DFT results

Mg1 Pd2 Ru1 (P4/mmm)
functional: r2SCAN
cell volume V: 59.28 Å³
number of atoms in the cell: 4
volume per atom: 14.82 Å³

IrAl (P63/mmc)
functional: PET-OMat-S (machine-learned potential)
cell volume V: 63.95 Å³
number of atoms in the cell: 4

Ru4 Ta1 W4 (I4/mmm)
functional: r2SCAN+rVV10
cell volume V (Z = 2): 274.3 Å³

Ge2 Si3 Sn1 (I4̄m2)
functional: PBEsol
cell volume V: 275.7 Å³
number of atoms in the cell: 12